| compound | space group | functional | result |
|---|---|---|---|
| rock-salt LaAs | - | DFT-PBE | cell volume V (8 atoms) 237.4 Å³ |
| Ba3BiN | #194 | WC | cell volume V 330.7 Å³; number of formula units Z 2 |
| PbTl2Rh3 | #191 | DFT-PBEsol | cell volume V (6 atoms) 122.2 Å³ |
| AlYO3 | P3m1 | DFT (LDA) | cell volume V (Z = 1) 57.02 Å³ |
| Al2GaAs3 | #156 | GFN1-xTB (tight binding) | cell volume V (Z = 1) 134.6 Å³ |
| CaSrO2 | #141 | r2SCAN+D3(BJ) | cell volume V (16 atoms) 245.0 Å³ |
| CuSnO2 | #99 | PBE+D3(BJ) | cell volume V (4 atoms) 61.17 Å³ |
| SrN2 | I4/mmm | DFT-r2SCAN | cell volume V 90.86 Å³; number of formula units Z 2; volume per atom 15.14 Å³ |